DFT results

| formula | symmetry | functional | remark | result |
|---|---|---|---|---|
| Cu<sub>18</sub>Zn<sub>2</sub>O<sub>15</sub> | C2 | r²SCAN+rVV10 | - | ρ 6.07 g/cc; signed distance to the hull of all other phases (positive above) 58 meV atom⁻¹; E<sub>coh</sub> per atom 4.17 eV per atom; N(E<sub>F</sub>) 0.00 per eV per atom |
| glassy (TiO<sub>2</sub>)<sub>0.691</sub>(HfO<sub>2</sub>)<sub>0.245</sub>(Nb<sub>2</sub>O<sub>5</sub>)<sub>0.064</sub> | - | r²SCAN+rVV10 | a learned potential made the glass | mass density 5.462 g/cc; elastic modulus 129.488 GPa; average coordination number of the cations 5.974; average bond distance 1.995 angstrom; formation energy per atom -3.336 eV per atom |
| BaMgGeSe<sub>4</sub> | P4/nbm | DFT (r2SCAN) | - | ρ 4.187 g/cc; avg. NN distance r<sub>NN</sub> 2.556 angstrom; lattice constant a 8.138 angstrom; cell parameter along the c axis 6.589 angstrom; average Ge-site bond length (4 nearest neighbors) 2.382 angstrom |
| Cu<sub>2</sub>HgSiSeTe<sub>3</sub> | P1 | DFT (r2SCAN) | - | ρ 6.354 g/cc; avg. NN distance r<sub>NN</sub> 2.495 angstrom |
| Li<sub>5</sub>Ca<sub>2</sub>Zn<sub>12</sub> | R-3m | r²SCAN+rVV10 | - | ρ 4.96 g/cc; signed distance to the hull of all other phases (positive above) 30 meV atom⁻¹; E<sub>coh</sub> per atom 1.93 eV per atom; N(E<sub>F</sub>) 0.33 per eV per atom |
| NaSr<sub>4</sub>GdYAl(BO<sub>3</sub>)<sub>6</sub> | P1 | DFT (r2SCAN) | - | ρ 4.39 g/cc; E<sub>coh</sub> per atom 6.47 eV per atom |
| glassy Ga<sub>30</sub>As<sub>21</sub>Se<sub>49</sub> (at.%) | - | r²SCAN+rVV10 | a learned potential made the glass | mass density 4.73 g/cc |
| SrLaRh<sub>2</sub>O<sub>6</sub> | Pmn2<sub>1</sub> | DFT (r2SCAN) | - | ρ 7.12 g/cc; signed distance to the hull of all other phases (positive above) 2 meV atom⁻¹; E<sub>coh</sub> per atom 5.49 eV per atom; N(E<sub>F</sub>) 0.39 per eV per atom |
| BiScHf2O8 | Imm2 | DFT (r2SCAN) | - | ρ 8.02 g/cc; E<sub>coh</sub> per atom 6.41 eV per atom |
| glassy As<sub>38</sub>Te<sub>62</sub> (at.%) | - | r²SCAN+rVV10 | - | mass density 5.448 g/cc; elastic modulus 19.862 GPa; average coordination number 2.503; average bond distance 2.685 angstrom; formation energy per atom 0.121 eV per atom |
| WV<sub>3</sub>N<sub>4</sub> | P3m1 | DFT (PBEsol) | - | ρ 7.603 g/cc; avg. NN distance r<sub>NN</sub> 1.873 angstrom; lattice constant a 2.984 angstrom; cell parameter along the c axis 11.12 angstrom; average V-site bond length (4 nearest neighbors) 1.892 angstrom |
| Ba<sub>3</sub>ZnInGe<sub>2</sub> | C2/c | DFT (r2SCAN) | - | ρ 5.307 g/cc; avg. NN distance r<sub>NN</sub> 2.977 angstrom; lattice constant a 6.773 angstrom; b-axis lattice constant 20.27 angstrom; cell parameter along the c axis 6.773 angstrom; conventional-cell β 96.97 ° |